First-principles data

1. ordered Sc₀.₅Ga₀.₂₅Al₀.₂₅N [C2/m]: DFT-r2SCAN cell volume V (16 atoms) 161.5 Å³
2. La₃In₂Ge [P-3m1]: DFT-PBEsol cell volume V (6 atoms) 167.2 Å³
3. Sr₃Au₂O₄ [P2₁/c]: DFT-r2SCAN cell volume V 658.1 Å³, number of atoms in the cell 36
4. MnP-type IrSi [Pnma]: AM05 cell volume V (Z = 4) 111.0 Å³
5. RuCoGa₂ [Fm-3m]: DFT (LDA) cell volume V (Z = 4) 196.3 Å³
6. LiAg2Al [Fm-3m]: PET-OMAD-S (machine-learned potential) cell volume V (Z = 4) 242.7 Å³, volume per atom 15.17 Å³
7. ZrMoTe₄ [P2/m]: rev-vdW-DF2 cell volume V (6 atoms) 160.1 Å³, volume per atom 26.69 Å³
8. Cs₂TaOI₅ [I4mm]: DFT-PBEsol cell volume V (Z = 2) 731.4 Å³